crystal & symmetry & system & method & remark & result \\
\hline
CsMnIrH6 & P21/c & - & r2SCAN & - & V/N 14.4 Å^3/atom \\
C7H6ClFN2S & P-1, triclinic & - & r2SCAN+rVV10 & - & mh* (17° from b) 4.3 m_0; effective mass of holes in a direction inclined at 20° to [111] 8.0 m_0; hole effective mass at 19° from the a axis 21 m_0 \\
AgBr6IrTl & P312, trigonal & - & HSE06 & - & magnitude of the largest Ir magnetic moment within atomic spheres 0.17 μ_B; magnitude of the largest Ag magnetic moment within atomic spheres 0.12 μ_B; magnitude of the largest Tl magnetic moment within atomic spheres 0.10 μ_B \\
CaAg2TiF8 & P2/m & - & r2SCAN & has imaginary modes; without LO-TO splitting & highest phonon wavenumber at q = 0 (without LO–TO splitting) 586 cm-1 \\
Ag3GaZn3 & P-1, triclinic & - & r2SCAN & - & nearest-neighbour Zn–Ga distance 2.51 angstrom; shortest Zn–Zn distance 2.52 angstrom; nearest-neighbour Ag–Zn distance 2.65 angstrom \\
Pb6STe5 & C2/m, monoclinic & (010)-plane biaxial strain: +2% & r2SCAN & - & V/N 34.3 Å^3/atom \\
P6/mmm YCu5(0001) on F-43m ZnTe(110) & - & - & r2SCAN+rVV10 & - & minimum atom–atom distance between film and substrate 2.40 angstrom; interface dipole 0.01 eV \\
CoCu4Mg2Pt & I4/mmm, tetragonal & - & PBEsol+SOC & not the ground state & density of states within about 0.2 eV of the Fermi energy 0.513 states/eV per atom; maximum site-projected spin moment 1.043 μ_B; max. abs. orbital moment on a single atom 0.095 μ_B \\
B3 BeS & - & - & WC & - & V/N 14.3 Å^3/atom \\
CdLi2O4Pb & I-42m, tetragonal & - & PBEsol & - & lowest zone-center optical phonon frequency (negative if imaginary) 90.78 cm-1 \\
GaMgO12P3Ti & R3c, rhombohedral & temperature: 300 & Boltzmann equation in PET-MAD, on a structure that the potential relaxed and DFT didn't & - & average phonon thermal conductivity at 300 K from Boltzmann transport with an ML potential 3.05 W/m-K; BTE-calculated κ_latt in the direction of easiest heat flow at 300 K (ML interatomic potential) 3.16 W/m-K; lowest directional lattice thermal conductivity at 300 K from the Boltzmann transport equation with a machine-learning interatomic potential 2.82 W/m-K; max/min LTC anisotropy at 300 K (MLIP-BTE) 1.12; average isotopically pure lattice thermal conductivity at 300 K (BTE, machine-learning potential) 3.05 W/m-K; MLIP-predicted mean relative line width of the phonon modes at 300 K from the Peierls-Boltzmann equation 2.80 % \\
Sr2IrZn & R3m & neutral Ir vacancy, 28-atom cell, from the pure elements & HSE06 & doubtful: it includes the strain energy of another functional's geometry & formation enthalpy 0.70 eV \\
Ba2F8Zn & C2/m, monoclinic & - & r2SCAN & - & electron effective mass at 14° from the c axis 9.8 m_0; effective electron mass at 14° to the a* axis 26 m_0 \\
Sb3Sn3Y10 & P-62m, hexagonal & - & r2SCAN & - & absorptive part ε2 of the interband dielectric function averaged from 800 to 2500 nm 19 \\
Bi6MoO12 & R-3, rhombohedral & - & r2SCAN & - & O 2p orbital occupancy per atom 5.0; oxygen 2p band centre (filled states only, valence band top at zero) -2.61 eV \\
Cu2Ga2Se3Te & C2, monoclinic & - & HSE06 & - & computed E_gap 1.30 eV \\